Calculated properties

[DFT (r2SCAN)] lithium perrhenate (I4₁/a): electronic part of the relative permittivity (ε_el) = 3.03, min. optical phonon freq. = 65 cm⁻¹, highest Γ-point phonon frequency including LO–TO splitting = 993 cm⁻¹, Li vibrational wavenumber (in phase with its own images) = 224 cm⁻¹
[PBE0@PBE] ordered In₀.₅Al₀.₅N (R-3m): calculated smallest direct gap = 4.171 eV [measured: In0.5Al0.5N (alloy, wurtzite, P63mc): optical gap = 2.56 eV (film, sputtered on sapphire, degenerate n-type 10^20-10^21 cm-3, Burstein-Moss shifted)]